Computed values

Task: estimate the r²SCAN result for Ba₂Pt₄CuSn₃ (P4̄m2, #115).
Answer: Ba 5p orbital occupancy per atom 6.0, barium 5p band centre (filled states only, Fermi level at zero) -13.34 eV, Pt 5d orbital occupancy per atom 9.2, platinum 5d band centre (filled states only, Fermi level at zero) -3.14 eV, Cu 3d orbital occupancy per atom 9.8 and copper 3d band centre (filled states only, Fermi level at zero) -2.17 eV

Task: estimate the r²SCAN result for Ag₂PdP₂O₇ (C2/c, #15).
Answer: O 2p orbital occupancy per atom 5.0 and centre of gravity of the occupied O 2p states with respect to the top of the valence band -4.58 eV